We ran DFT (r2SCAN) on Ho2S4Zn (space group Pnma, No. 62) and found that its volume of the conventional unit cell is 661.1 Å³ and its number of atoms in the cell is 28.

When GaAl7P8 (space group R3m) is calculated with PET-MAD-S 1.6 (machine-learned potential), the volume of the conventional unit cell (hexagonal axes, 48 atoms) is 982.9 Å³.

When ClINiO8 (space group R3, No. 146) is calculated with r2SCAN+rVV10, the volume of the conventional unit cell (hexagonal axes, Z = 3) is 450.6 Å³.

When HfVSi (space group P4/nmm) is calculated with DFT (LDA), the volume of the conventional unit cell is 90.93 Å³ and the number of atoms in the cell is 6.

When CeO3V (space group Pm-3m, No. 221) is calculated with DFT-PBEsol, the volume of the conventional unit cell (5 atoms) is 55.37 Å³.

When AlGa2N4Y (space group Pm, No. 6) is calculated with DFT-PBEsol, the volume of the conventional unit cell (Z = 1) is 100.6 Å³.

When CuS4Zn (space group P21/c, No. 14) is calculated with PET-OMat-S (machine-learned potential), the volume of the conventional unit cell is 206.0 Å³ and the number of formula units Z is 2.

We ran r2SCAN+rVV10 on Mg2CdZnTe4 (space group P-42m) and found that its volume of the conventional unit cell is 258.4 Å³, its number of formula units Z is 1 and its volume per atom is 32.30 Å³.

We ran MACE-MPA-0+D3(BJ) (machine-learned potential) on Ca2Ga2O5 (space group Ima2, No. 46) and found that its volume of the conventional unit cell (Z = 4) is 442.1 Å³.

When α-CdO4S is calculated with HSEsol, the volume of the conventional unit cell (Z = 2) is 144.7 Å³.

We ran PET-OMAD-S (machine-learned potential) on NbWO4 (space group Cmmm) and found that its volume of the conventional unit cell (12 atoms) is 135.9 Å³ and its volume per atom is 11.33 Å³.

When Au4S (space group Pm, No. 6) is calculated with r2SCAN+rVV10, the volume of the conventional unit cell (15 atoms) is 292.7 Å³.

When α-P2Zn (space group P43212, No. 96) is calculated with DFT-PBEsol, the volume of the conventional unit cell (Z = 8) is 464.2 Å³.

We ran r2SCAN+U+rVV10 on Al2Cu7O10 (space group P-1, No. 2) and found that its volume of the conventional unit cell (38 atoms) is 379.2 Å³.

When B4 MgO is calculated with DFT (r2SCAN), the volume of the conventional unit cell is 46.93 Å³, the number of atoms in the cell is 4 and the volume per atom is 11.73 Å³.

We ran rev-vdW-DF2 on Nb3Pd (space group Pm-3n, No. 223) and found that its volume of the conventional unit cell is 137.4 Å³ and its number of formula units Z is 2.

When BaHfIr (space group P4/nmm, No. 129) is calculated with DFT (r2SCAN), the volume of the conventional unit cell (6 atoms) is 194.6 Å³.

We ran revTPSS on FeMgSc2 (space group P4/mmm, No. 123) and found that its volume of the conventional unit cell (Z = 1) is 75.72 Å³.

We ran PET-OMAD-S (machine-learned potential) on stannite CdCu2SiTe4 and found that its volume of the conventional unit cell is 439.4 Å³ and its number of atoms in the cell is 16.

We ran DFT (r2SCAN) on Th2UO6 (space group Immm) and found that its volume of the conventional unit cell (18 atoms) is 257.8 Å³.

When BaBiF (space group P4/nmm, No. 129) is calculated with r2SCAN+rVV10, the volume of the conventional unit cell (6 atoms) is 180.1 Å³.

We ran DFT (r2SCAN) on Ag2InMgS4 (space group I-4, No. 82) and found that its volume of the conventional unit cell is 379.0 Å³, its number of formula units Z is 2 and its volume per atom is 23.69 Å³.

When Hf4InAl (space group P-6m2) is calculated with DFT-PBEsol, the volume of the conventional unit cell is 121.1 Å³ and the number of atoms in the cell is 6.

When S3W (space group Cmce, No. 64) is calculated with DFT-PBEsol, the volume of the conventional unit cell is 783.7 Å³, the number of atoms in the cell is 32 and the volume per atom is 24.49 Å³.